Calculations on Ni2Cu in P-3m1 with DFT (PBEsol) yield a magnetic moment of 0.88 μB per formula unit.

Calculations on SrEu2Au2 in R-3 with PBE+U (remark: another spin order may be lower) yield a magnetic moment of 14.63 μB/formula unit.

Calculations on Mn2VGe in Fm-3m with r2SCAN meta-GGA yield a total spin moment of 4.93 μB per formula unit.

Calculations on LaYOs4B4 in F222 with r2SCAN meta-GGA yield a magnetic moment of 0.00 μB/formula unit.

With DFT (PBE), we obtain for Mg2LaMnAl2 in Cmcm (remark: another spin order may be lower) a total magnetic moment per formula unit of 3.29 μB.

With r²SCAN+U, we obtain for PdVO3 in P-1 (remark: the magnetic order is undecided) a magnetic moment per formula unit of 1.0 μB.

With r2SCAN meta-GGA, we obtain for Cs2Rb2RhO4 in Cm (remark: another spin order may be lower) a total magnetic moment of 3.00 μB/formula unit.

With rev-vdW-DF2, we obtain for KCu4Se3 in P4/mmm a net moment of 0.00 μB/formula unit.

Calculations on Ca4ScMg5 in P4/mmm with r2SCAN meta-GGA yield a net moment per formula unit of 0.25 μB.

With HSE06 hybrid DFT, we obtain for KCe2FeO6 in R-3 (remark: doubtful: the run may have ended in a false, metastable or unconverged electronic or spin state; another spin order may be lower) a net moment of 1.0 μB/formula unit.

With r²SCAN+rVV10, we obtain for Na2BaNpCl8 in P2/m a net magnetic moment of 3.0 μB/formula unit.

Calculations on PbHgI4 in P1 with r²SCAN+rVV10 yield a total magnetic moment per formula unit of 0.00 μB.

With r2SCAN meta-GGA, we obtain for YMnAl3 in Pnma a total spin moment per formula unit of 2.98 μB.

With r²SCAN+rVV10, we obtain for ThTe2O6 in Pbcn a total magnetic moment of 0.00 μB per formula unit.

With r²SCAN+rVV10, we obtain for PbHfS3 in R3c a total magnetic moment per formula unit of 0.00 μB.

With revPBE, we obtain for MnFe3Ni3Co in Pmm2 (remark: another spin order may be lower) a total spin moment of 14.04 μB/formula unit.